Simulation summary

When intermetallic Mn$_{2}$CoPd$_{9}$ [I4/mmm] (I4/mmm order with 67% unlike pairs) is calculated with PBEsol, the magnetic moment is 1.00 μ_B/atom.